First-principles data

## ZrI₂Cl (space group #38)
r2SCAN+rVV10 results
E_hull: 18 meV/atom
cohesive energy (E_coh): 3.98 eV per atom
D_calc: 4.39 g/cm³
heat of formation with spin-orbit effects included: -1.418 eV per atom

## BaAg₂SnSe₄ (space group #23), silver-on-barium antisite defect (Ag_Ba), in the growth that favours it most
r2SCAN+rVV10 with HSE06 band edges results
charge-state 0 formation energy (EF at the VB maximum): 0.39 eV
charge-state -1 formation energy (EF at the VB maximum): 0.42 eV
charge-state -2 formation energy (EF at the VB maximum): 1.54 eV

## monoclinic TlGaSe2 (space group C2/c)
HSE06+D3 results
remark: D3 may have made this false; it relaxed far from the starting structure
computed minimum direct energy gap: 2.03 eV

## Ti₅Sn₂ (space group #166), no spin
r²SCAN results
ΔHf: -0.27 eV per atom

## Mg₂MoO₄ (space group #91)
HSE06 results
ε∞: 3.83
optical refractive index: 1.96
birefringence: 0.018
sub-gap reflectivity R: 0.105
optical polarizability: 9.14 Å³ per formula unit

## AgCuHgSiS₄ (space group #82), hydrogen interstitial defect (Hᵢ)
r2SCAN with HSE06 band edges results
remark: further charges may be stable
charge-state transition level (+/-) referenced to the VBM: 1.35 eV
charge-state transition level (+/-) under the CBM: 0.11 eV

## ScTi₂B₂N₂ (space group #164)
r²SCAN results
D_calc: 4.74 g/cm³
energy relative to competing phases: 13 meV/atom
cohesive energy (E_coh): 6.70 eV per atom
N(EF): 0.22 per eV per atom

## FeSeO₄ (space group #31)
r2SCAN+U results
Néel transition temperature: 24 K
T_MFA: 37 K
Weiss temperature: -52 K
magnon band width: 5.7 meV
spin-wave velocity along the fastest direction: 2.6 km/s
minimum spin-wave velocity: 0.83 km/s

## VP₂O₇ (space group #14)
r2SCAN+U results
E_hull: 0.0 meV/atom
D_calc: 2.98 g/cm³

## CuPO4 (space group I-4)
r²SCAN results
effective mass of electrons: 5.80 m_0

## CrPt6Pb (space group P4/mmm)
MACE-MPA-0 (machine-learned potential) results
C44: 50.93 GPa
ν (Hill average): 0.383
aggregate compressional wave velocity VP: 3.854 km/s
S-wave velocity of the polycrystalline material: 1.681 km/s
Debye temperature (elastic): 222.7 K

## ordered Ge₀.₃₁₂₅Si₀.₆₈₇₅ (space group #8), vacancy on the germanium sublattice (V_Ge), site 2a at 0.87 0 0.06, in the growth that favours it most
r2SCAN with HSE06 band edges results
charge-state +2 formation energy (EF at the VB maximum): 4.00 eV
charge-state +1 formation energy (EF at the VB maximum): 3.49 eV
charge-state 0 formation energy (EF at the VB maximum): 3.24 eV
charge-state -1 formation energy (EF at the VB maximum): 3.80 eV
charge-state -2 formation energy (EF at the VB maximum): 4.73 eV
charge-state -3 formation energy (EF at the VB maximum): 6.20 eV

## HfCuSiP (space group #129)
RPA@r2SCAN results
ΔHf: -0.65 eV per atom

## Sb₂Se₂S (space group #160)
r2SCAN+rVV10 results
ab-plane effective electron mass: 0.19 m_0
electron effective mass along the c axis: 1.1 m_0

## Rb₂NaInI₄ (space group #10)
HSE06 results
computed smallest direct gap: 3.591 eV

## LaAg₅ (101̄0) (space group #191)
the study of adsorption in HSE06 (starting from r2SCAN's structures) results
Ead of H using HSE06: -0.73 eV
ΔE_ads(CO) at the HSE06 level: -1.54 eV
ΔE_ads(H) − ΔE_ads(CO) (HSE06): 0.81 eV